CaSrO4 (No. 97); DFT-PBEsol; unit-cell volume 149.1 Å³; number of formula units Z 2; volume per atom 12.43 Å³
Li3As (P63/mmc); PET-OMat-S (machine-learned potential); unit-cell volume (Z = 2) 128.6 Å³
Sr2MgAg3Ga4 (No. 115); DFT-r2SCAN; unit-cell volume 222.6 Å³; number of atoms in the cell 10; volume per atom 22.26 Å³
NaOsBr5 (C2/c); r2SCAN+rVV10; unit-cell volume (28 atoms) 771.1 Å³; volume per atom 27.54 Å³